{"compound": "TaGeSb", "space_group": "P4/nmm", "method": "r2SCAN", "magnetic moment [μB per formula unit]": 0.00}
{"compound": "GdCu3Fe4O12", "space_group": "Im-3, #204", "method": "r²SCAN+U", "total magnetic moment per formula unit [μB]": 0.00}
{"compound": "Heusler Co2MnGa", "space_group": "Fm-3m", "method": "rSCAN", "magnetic moment per formula unit [μB]": 4.34}
{"compound": "Mn2NiGaAl4", "space_group": "Pmmm, #47", "method": "PBEsol", "remark": "another spin order may be lower", "net magnetic moment per formula unit [μB]": 4.71}
{"compound": "Mg8GeSi3O16", "space_group": "P-4m2, #115", "method": "r2SCAN", "net moment per formula unit [μB]": 0.00}
{"compound": "V2Te3", "space_group": "R-3, #148", "method": "PBE", "remark": "another spin order may be lower", "net magnetic moment [μB/formula unit]": 4.04}
{"compound": "TiV3", "space_group": "Cmmm, #65", "method": "r2SCAN", "magnetic moment [μB/formula unit]": 0.00}
{"compound": "KTh2Se6", "space_group": "I4/mmm, #139", "method": "r²SCAN+rVV10", "magnetic moment [μB per formula unit]": 0.00}
{"compound": "PdP", "space_group": "P63/mmc, #194", "method": "r2SCAN", "total magnetic moment [μB per formula unit]": 0.00}
{"compound": "LuCrSn", "space_group": "Pnma", "method": "PBE", "net magnetic moment per formula unit [μB]": 0.00}
{"compound": "Ni3Pt5", "space_group": "Im-3m, #229", "method": "r2SCAN", "total magnetic moment [μB/formula unit]": 4.62}
{"compound": "MgGaAlTe4", "space_group": "I-4, #82", "method": "r2SCAN", "net moment [μB per formula unit]": 0.00}
{"compound": "Ce4TiO4Se4", "space_group": "C2/m, #12", "method": "r2SCAN", "net moment [μB per formula unit]": 4.00}
{"compound": "D022-ScAl3", "space_group": "I4/mmm, #139", "method": "r2SCAN", "magnetic moment [μB per formula unit]": 0.00}
{"compound": "CdAlSbS", "space_group": "Pmn21, #31", "method": "r2SCAN", "total magnetic moment per formula unit [μB]": 0.00}
{"compound": "Li2MnCoAs2", "space_group": "P-4m2, #115", "method": "LDA", "remark": "doubtful; another spin order may be lower", "net magnetic moment per formula unit [μB]": 1.11}
{"compound": "sulvanite-type Cu3VSe4", "method": "r2SCAN", "net magnetic moment per formula unit [μB]": 0.00}
{"compound": "CsRb3KBaMg8Ga8(NO)F48·2H2O", "space_group": "P1", "method": "r2SCAN", "magnetic moment per formula unit [μB]": 0.00}
{"compound": "NaBaPtF", "space_group": "P4/nmm", "method": "HSE06", "magnetic moment [μB per formula unit]": 0.00}
{"compound": "SrPb2Sb2", "space_group": "P-3m1, #164", "method": "HSE06", "magnetic moment [μB per formula unit]": 0.00}
{"compound": "TaSeCl3", "space_group": "Cmce", "method": "r²SCAN+rVV10", "net moment [μB per formula unit]": 0.00}
{"compound": "TaCo2Al", "space_group": "Fm-3m", "method": "PBEsol", "remark": "doubtful: the smearing may have much effect on the result", "total spin moment per formula unit [μB]": 1.97}
{"compound": "CoNiHg2", "space_group": "P4/mmm, #123", "method": "r²SCAN+rVV10", "remark": "not the ground state", "magnetic moment [μB per formula unit]": 1.75}
{"compound": "Cs3CrSe4", "space_group": "Aem2, #39", "method": "r²SCAN+rVV10", "net magnetic moment per formula unit [μB]": 1.00}